LaRhSe (F-43m, cubic), temperature: 300
functional: Boltzmann equation in r²SCAN+rVV10
r2SCAN BTE mode-averaged phonon linewidth normalized by frequency at room temperature: 45.0 %